Calculated properties

* KCuTe2 (P21/c): r²SCAN+rVV10 unit cell volume 513.6 Å³, number of atoms in the cell 16